First-principles data

Crystal  Symmetry  Functional  Remark  Magnetic moment per formula unit [μB]
Sr₂LaRuO₆  P4/mmm, tetragonal  MVS  another spin order may be lower  2.96
LiVO₂  Cm, monoclinic  r2SCAN meta-GGA  -  0.00
CsAlGeS₄  I222, orthorhombic  DFT (PBEsol)  -  0.00
Cs3AgMn2Br8  P-3m1  r²SCAN+U+rVV10  -  0.00
LaYRu₆Sn₄  P6/mmm, hexagonal  r2SCAN meta-GGA  doubtful; another spin order may be lower  3.19
HfVF₆  I4/mmm, tetragonal  r²SCANh  -  0.00
K₃Mo₁₀O₃₀  C2/m, monoclinic  PBE+D3  -  0.00
LaNiGa  Pnma, orthorhombic  r2SCAN meta-GGA  -  0.00
Pd₇InSi₂  I4/mmm, tetragonal  r2SCAN meta-GGA  -  0.00
TlIn₂F₇  Immm, orthorhombic  r²SCAN+rVV10  -  0.00
Mn₇CuN₂  P4/mmm, tetragonal  r2SCAN meta-GGA  another spin order may be lower  24.76
Sc3In2Te6  C2/m  r2SCAN meta-GGA  -  0.00
Tl3OsBr7  P1  r²SCAN+rVV10  -  0.00
CoFe₂Ni₅  Cmmm, orthorhombic  DFT-LDA  another spin order may be lower  9.89
spinel Ni₂GeO₄  -  r²SCAN+U+rVV10  -  0.00
Ca2FeGeO6  P21/c  r2SCAN meta-GGA  -  0.00